DFT results

crystal & space group & theory & remark & formation enthalpy [eV per atom] \\
\hline
tetragonal MoF & I4/mmm, #139 & r²SCAN+U & - & -0.84 \\
hexagonal NaRh2Zn3 & P6/mmm, #191 & r²SCAN & - & -0.24 \\
TiTaRhAl & P4mm & LDA+SOC & doubtful: it includes the strain energy of another functional's geometry & -0.45 \\
tetragonal Na2Li & I4/mcm, #140 & GGA-PBEsol & - & 0.05 \\